Simulation summary

[r²SCAN+rVV10 and r²SCAN] 3R-MoTe2 in R3m, no. 160 (remark: signs depend on the cell's orientation): piezoelectric stress coefficient e15 = 0.05 C/m², piezoelectric stress coefficient e22 = -0.62 C/m², piezoelectric stress coefficient e31 = 0.00 C/m², piezoelectric stress coefficient e33 = 0.11 C/m²
[r²SCAN+rVV10 and r²SCAN] Hg1 Mg1 P4 Sn2 in I-4, no. 82 (remark: signs depend on the cell's orientation): piezoelectric stress coefficient e14 = 0.14 C/m², piezoelectric stress coefficient e15 = 0.02 C/m², piezoelectric stress coefficient e31 = 0.02 C/m², piezoelectric stress coefficient e36 = 0.08 C/m²
[r2SCAN] Dion–Jacobson CsBiNb2O7 (remark: signs depend on the cell's orientation): piezoelectric stress coefficient e15 = 0.05 C/m², piezoelectric stress coefficient e24 = 2.31 C/m², piezoelectric stress coefficient e31 = 0.26 C/m², piezoelectric stress coefficient e32 = 1.17 C/m², piezoelectric stress coefficient e33 = 1.66 C/m²
[r²SCAN+rVV10 and r²SCAN] Hf(H2PO4)(PO4)·2H2O in P2_1, no. 4 (remark: signs depend on the cell's orientation): piezoelectric stress coefficient e14 = 0.00 C/m², piezoelectric stress coefficient e16 = -0.03 C/m², piezoelectric stress coefficient e21 = -0.25 C/m², piezoelectric stress coefficient e22 = 0.05 C/m², piezoelectric stress coefficient e23 = -0.05 C/m², piezoelectric stress coefficient e25 = -0.20 C/m²
[r²SCAN+rVV10 and r²SCAN] Nb2 P1 S10 in P2_12_12, no. 18 (remark: signs depend on the cell's orientation): piezoelectric stress coefficient e14 = -0.03 C/m², piezoelectric stress coefficient e25 = -0.01 C/m², piezoelectric stress coefficient e36 = -0.01 C/m²
[r²SCAN+U and HSE06] Ca2 Cr1 O7 V1 in Cm, no. 8 (remark: signs depend on the cell's orientation): piezoelectric stress coefficient e11 = 0.41 C/m², piezoelectric stress coefficient e12 = -0.08 C/m², piezoelectric stress coefficient e13 = -0.05 C/m², piezoelectric stress coefficient e15 = -0.20 C/m², piezoelectric stress coefficient e24 = 0.30 C/m², piezoelectric stress coefficient e26 = -0.06 C/m²
[r²SCAN+rVV10 and r²SCAN] Se2 Te1 Zn3 in Cc, no. 9 (remark: signs depend on the cell's orientation): piezoelectric stress coefficient e31 = 0.01 C/m², piezoelectric stress coefficient e32 = 0.00 C/m², piezoelectric stress coefficient e33 = 0.01 C/m², piezoelectric stress coefficient e35 = 0.00 C/m²
[r2SCAN] Bi1 Ca4 O1 P1 in I4mm, no. 107 (remark: signs depend on the cell's orientation): piezoelectric stress coefficient e15 = -0.08 C/m², piezoelectric stress coefficient e31 = -0.05 C/m², piezoelectric stress coefficient e33 = 0.56 C/m²
[r²SCAN+rVV10 and r²SCAN] Ba1 Ge1 Se2 in Pmc2_1, no. 26 (remark: signs depend on the cell's orientation): piezoelectric stress coefficient e15 = -0.29 C/m², piezoelectric stress coefficient e24 = -0.09 C/m², piezoelectric stress coefficient e31 = -0.09 C/m², piezoelectric stress coefficient e32 = -0.15 C/m², piezoelectric stress coefficient e33 = -0.13 C/m²
[r2SCAN] TaRuSb in F-43m (remark: signs depend on the cell's orientation): piezoelectric stress coefficient e14 = -1.15 C/m²
[r²SCAN+U and HSE06] Al1 O3 Ti1 in P1, no. 1 (remark: signs depend on the cell's orientation): piezoelectric stress coefficient e11 = -0.70 C/m², piezoelectric stress coefficient e12 = -0.27 C/m², piezoelectric stress coefficient e13 = -0.03 C/m², piezoelectric stress coefficient e14 = -0.39 C/m², piezoelectric stress coefficient e15 = -0.17 C/m², piezoelectric stress coefficient e16 = 0.08 C/m²
[r²SCAN and HSE06] MnSiN2 in Pna21 (remark: signs depend on the cell's orientation): piezoelectric stress coefficient e15 = -0.31 C/m², piezoelectric stress coefficient e24 = -0.23 C/m², piezoelectric stress coefficient e31 = -0.42 C/m², piezoelectric stress coefficient e32 = -0.54 C/m², piezoelectric stress coefficient e33 = 0.69 C/m²